Co8NiPd (P3m1)
functional: PET-OMat-S (machine-learned potential)
unit cell volume: 113.6 Å³
number of atoms in the cell: 10
volume per atom: 11.36 Å³

Na3As-type Na<sub>3</sub>Sb
functional: MACE-MPA-0 (machine-learned potential)
unit cell volume (Z = 2): 234.5 Å³
volume per atom: 29.32 Å³

SnGeSi<sub>4</sub> (Imm2, orthorhombic)
functional: PET-MAD-S 1.6 (machine-learned potential)
cell volume V (12 atoms): 273.6 Å³

LaZrCo<sub>2</sub>Ga<sub>2</sub> (P-3m1, trigonal)
functional: r²SCAN
cell volume (Z = 1): 111.9 Å³

NiAs-type NiTe
functional: r²SCAN
cell volume: 73.96 Å³
number of atoms in the cell: 4

BaAg<sub>2</sub>TiF<sub>8</sub> (P2/m, monoclinic)
functional: r²SCAN
volume of the conventional unit cell (Z = 1): 188.7 Å³

WB<sub>2</sub> (R-3m, rhombohedral)
functional: r²SCAN-L
unit cell volume (hexagonal axes, Z = 6): 165.5 Å³

ScTe (Fm-3m, cubic)
functional: r²SCAN
volume of the conventional unit cell: 204.6 Å³
number of formula units Z: 4
volume per atom: 25.58 Å³